* chalcopyrite AgGaSe$_2$: MACE-MPA-0 (machine-learned potential) cell volume 413.6 Å³, number of formula units Z 4
* HfCo$_2$Au (P4/mmm, #123): DFT-r2SCAN cell volume (4 atoms) 56.65 Å³